Within r2SCAN+rVV10, Ba₂Cu (space group I4/mmm) is found to have a n(Ba 5p) per atom summed over filled states of 6.0, an EF-referenced center of mass of the occupied Ba 5p partial DOS of -14.30 eV, a n(Cu 3d) per atom summed over filled states of 9.9 and an EF-referenced center of mass of the occupied Cu 3d partial DOS of -2.73 eV.